Calculated properties

Compound; Symmetry; Theory; Result
Ca2Sr2Sb2S; I4/mmm, #139; rSCAN; "unit cell volume (14 atoms) 463.4 Å³; volume per atom 33.10 Å³"
LaIn7Ga16N24; Pm; HSE06; "unit cell volume 612.5 Å³; number of atoms in the cell 48"
Hf2La2O7 pyrochlore; -; r2SCAN; unit cell volume (Z = 8) 1250 Å³
CoRuV2Ge2; Pmn21, #31; r2SCAN; "unit cell volume 162.0 Å³; number of formula units Z 2"
ScNaSe2; R-3m, #166; PBEsol; unit cell volume (hexagonal axes, 12 atoms) 269.1 Å³
Ti2Ni12AlGa; I4/mmm; r2SCAN; unit cell volume (32 atoms) 357.5 Å³
ordered Zr2Al0.5In0.5; Pmma, #51; PBEsol; "unit cell volume 249.7 Å³; number of atoms in the cell 12; volume per atom 20.81 Å³"
Cs2NiF6; Fm-3m; r2SCAN+U; "unit cell volume 703.4 Å³; number of formula units Z 4; volume per atom 19.54 Å³"
PdIrLa3; P-1, #2; r2SCAN; "unit cell volume (10 atoms) 293.5 Å³; volume per atom 29.35 Å³"
BeCoW; Imma, #74; r2SCAN; "unit cell volume 135.0 Å³; number of atoms in the cell 12"
La2O2(SO4); C2/c; PBE0; "unit cell volume 495.0 Å³; number of atoms in the cell 36"
Fe6Mn3SiGe2; Immm, #71; PET-OMat-S (machine-learned potential); "unit cell volume (Z = 2) 270.5 Å³; volume per atom 11.27 Å³"
MoTiNa2O6; R3, #146; r2SCAN+U; "unit cell volume (hexagonal axes) 338.1 Å³; number of atoms in the cell 30"
Ga3RuSc2; P63/mmc, #194; r2SCAN; "unit cell volume (12 atoms) 199.6 Å³; volume per atom 16.63 Å³"
AlIr2Mg3; Fd-3m, #227; r2SCAN; "unit cell volume 1606 Å³; number of atoms in the cell 96"
Mg2ClI3; Pm; r2SCAN+D3(BJ); "unit cell volume 191.6 Å³; number of formula units Z 1"
Cs2SrPuCl6; Pmmn; r2SCAN+U; "unit cell volume (20 atoms) 729.4 Å³; volume per atom 36.47 Å³"
Au2ScMg; Fm-3m, #225; rSCAN; "unit cell volume 294.2 Å³; number of atoms in the cell 16; volume per atom 18.39 Å³"
ScCo2Ag; P4/mmm; r2SCAN; "unit cell volume 58.43 Å³; number of atoms in the cell 4"
ordered GeAs0.25P0.75; I4mm, #107; r2SCAN; unit cell volume (16 atoms) 295.5 Å³
Al2SbAs; F-43m, #216; PBEsol; "unit cell volume 1667 Å³; number of formula units Z 16; volume per atom 26.05 Å³"
NbNiYO5; P-1, #2; r2SCAN+U; "unit cell volume 762.2 Å³; number of formula units Z 8"
CaFe2Ga; Pmma; r2SCAN; "unit cell volume 143.6 Å³; number of formula units Z 2"
FrHBrCl; Pm, #6; r2SCAN+rVV10; "unit cell volume (Z = 1) 148.0 Å³; volume per atom 37.01 Å³"
Al4AgRhY2; Amm2, #38; AM05; "unit cell volume 300.2 Å³; number of atoms in the cell 16"
Pd3MnTi8; P4/mmm, #123; r2SCAN; "unit cell volume 189.5 Å³; number of atoms in the cell 12"
HgSbAs; P3m1, #156; r2SCAN; unit cell volume (Z = 1) 82.27 Å³
SnNa2STe2; P3m1, #156; PBEsol; unit cell volume (6 atoms) 162.3 Å³
TaAgCl6; R-3, #148; HSE06; "unit cell volume (hexagonal axes) 643.8 Å³; number of atoms in the cell 24"
SnSi7C8; R3m; GFN1-xTB (tight binding); "unit cell volume (hexagonal axes) 552.4 Å³; number of atoms in the cell 48"
InB3N3P; Pmm2; PET-OMat-S+D3(BJ) (machine-learned potential); unit cell volume (8 atoms) 97.11 Å³
TaN; I41md; PBE; "unit cell volume 86.45 Å³; number of formula units Z 4; volume per atom 10.81 Å³"